Within GGA-PBE, SmSI [P2₁/c] (remark: 4f moments left out) is found to have a magnetic moment of 0.00 μB/formula unit.

Sc₂HfZr₄Ir₃ [P4/mbm] was studied in r²SCAN, where its net magnetic moment per formula unit equals 0.00 μB.